Computed values

Crystal & Symmetry & Case & Method & Remark & Result \\
\hline
Ni7Pt3 & C2/m & - & DFT (r2SCAN) & - & elastic constant C11 350 GPa; elastic constant C12 178 GPa; elastic constant C13 130 GPa; elastic constant C22 313 GPa; elastic constant C23 180 GPa; elastic constant C33 376 GPa \\
In2(N2H6)F8·2H2O & P-1 & - & r2SCAN+rVV10 & - & elastic constant C44 31.2 GPa; elastic constant C55 19.3 GPa; elastic constant C66 25.1 GPa; elastic constant C14 -4.5 GPa; elastic constant C15 -6.3 GPa; elastic constant C16 -11.6 GPa \\
V4WS8 & P6_3/mmc & - & hybrid DFT (HSE06) & - & computed direct gap Eg^dir 0.48 eV \\
MgNi2In & P63/mmc & - & PET-OMat-S (machine-learned potential) & - & frequency of the lowest Γ-point optical mode (negative values denote imaginary frequencies) 89.16 1/cm \\
Sc3TiFe8 & R3m & - & DFT (r2SCAN) & - & total magnetic moment per atom 1.13 Bohr magnetons per atom \\
SrCd2As2 & P-3m1 & - & r2SCAN+rVV10 & - & formation energy per atom -0.78 eV atom⁻¹ \\
Cu9SbAs2S12 & I-42m & at 300 K & DFT (r2SCAN) & - & κph ∥ a 5.0 W/(m K); LTC along the b-axis 5.0 W/(m K); lattice thermal conductivity along the c axis 4.1 W/(m K) \\
Li7TaO6 & R3 & -2.25% biaxial strain in the (11-20) plane & DFT (r2SCAN) & without LO-TO splitting & top zone-centre optical mode 777 1/cm \\
graphite (C) & P6_3/mmc & dilute Mn impurity & r2SCAN+rVV10 & it replaces C & heat of solution with respect to the pure elemental solute 4.72 eV; enthalpy of dissolution per solute atom at saturation 4.87 eV; volume change 4.1 Å³ per solute atom; solute magnetic moment 2.3 Bohr magnetons \\
GaAlNAs & R3m & in the GaAlNP lattice & DFT (r2SCAN) & - & frequency of the lowest Γ-point optical mode (negative values denote imaginary frequencies) 52.17 1/cm \\
bixbyite In2O3 & - & H–H defect pair (H_i–H_i) & hybrid DFT (HSE06) & shallow levels aren't counted & charge state with the lowest formation energy at every EF in the gap 2 e \\
ScZrIn6 & P4/mmm & - & PET-MAD-S 1.6 (machine-learned potential) & - & incompressibility 64 GPa \\
C7H9NO6S & P-1 & P = 1.5 GPa & HSE06+D3(BJ) & - & computed minimum direct band gap 4.181 eV \\
B1 BaO & - & C substitutional on O & DD-RSH-CAM & further charges may be stable & transition level (4+/0) above Ev 3.10 eV; transition level (4+/0) below Ec 1.48 eV; acceptor level (0/−) above Ev 3.78 eV; acceptor level (0/−) below Ec 0.81 eV; double acceptor level (−/2−) above Ev 4.48 eV; double acceptor level (−/2−) below Ec 0.10 eV \\
ScTi2AlC & P4/mmm & - & DFT (r2SCAN) & - & incompressibility 140 GPa \\
RaBaSe2 & R-3m & - & DFT-PBEsol & - & computed minimum direct band gap 2.066 eV \\
orthorhombic Rb2Se3 (010) grown on cubic Si (100), fit 2 & - & - & r2SCAN+rVV10 & - & interfacial work of separation 0.836 J/m^2; minimum interfacial distance 2.41 Å; interface dipole Δ -2.95 eV \\
Ba5CaTe6 & C2/m & - & r2SCAN+rVV10 & - & one-dimensional rms displacement of Ba atoms at 0 K 0.042 Å; one-dimensional rms displacement of Ca atoms at 0 K 0.060 Å; one-dimensional rms displacement of Te atoms at 0 K 0.043 Å \\
Zn3Ga4 & R-3 & - & DFT (r2SCAN) & - & total magnetic moment per atom 0.00 Bohr magnetons per atom \\
K2Pd(NO3)4 & P2_1/c & - & DFT (r2SCAN) & - & computed band gap 2.36 eV \\
C18H12CrF6 & P-1 & - & r2SCAN+rVV10 & - & me* 1.60 m0 \\
ZnGaSbTe & R3m & - & HSE06+D3 & - & total magnetic moment per atom 0.00 Bohr magnetons per atom \\
C24H24Cu2N6O12 & P-1 & - & r2SCAN+rVV10 & - & electric field gradient Vzz at Cu -10.7 ×10²¹ V/m²; quadrupole asymmetry parameter for copper 0.13; absolute value of the nuclear quadrupole coupling constant of copper 57.1 MHz; Cu NQR frequency ν_NQR (highest line) 28.6 MHz \\
Cr4CP2 & P-62m & - & DFT (r2SCAN) & - & atomic volume 11.8 Å3/atom \\